Simulation summary

Calculations on Co5Fe3 (space group No. 38) with MEAM (force field) yield a unit cell volume of 182.6 Å³, a number of formula units Z of 2 and a volume per atom of 11.41 Å³.

Calculations on thiophosphoryl trifluoride (space group No. 31) with r2SCAN+D4 yield a volume of the conventional unit cell (Z = 2) of 184.3 Å³.

With GGA-PBEsol, we obtain for Hg4MgS3Se2 (space group No. 160) a volume of the conventional unit cell (hexagonal axes) of 783.4 Å³, a number of formula units Z of 3 and a volume per atom of 26.11 Å³.

Calculations on CsGdPo3Zn (space group No. 63) with r2SCAN+rVV10 yield a cell volume V (24 atoms) of 914.2 Å³.

With r²SCAN, we obtain for PtSn4 (space group Ccce) a unit cell volume of 479.9 Å³, a number of formula units Z of 4 and a volume per atom of 24.00 Å³.

Calculations on Au2Ba3P4 (space group No. 12) with HISS yield a unit-cell volume of 444.4 Å³ and a number of atoms in the cell of 18.

Calculations on ClRbS3 (space group No. 160) with r²SCAN yield a unit cell volume (hexagonal axes, Z = 3) of 464.7 Å³.

Calculations on BaHf2N3 (space group Cmcm) with r²SCAN yield a volume of the conventional unit cell of 393.1 Å³ and a number of formula units Z of 4.

With GGA-PBEsol, we obtain for NiRh4Ti3 (space group No. 123) a cell volume (8 atoms) of 110.5 Å³.

With GAM, we obtain for Cd2CuScTe4 (space group No. 121) a unit-cell volume (Z = 2) of 571.2 Å³.

Calculations on RuSc6Te2 (space group No. 189) with r²SCAN yield a unit cell volume (Z = 1) of 199.8 Å³ and a volume per atom of 22.20 Å³.

Calculations on AlCu2In5P4S4 (space group No. 121) with GGA-PBEsol yield a volume of the unit cell of 716.2 Å³ and a number of formula units Z of 2.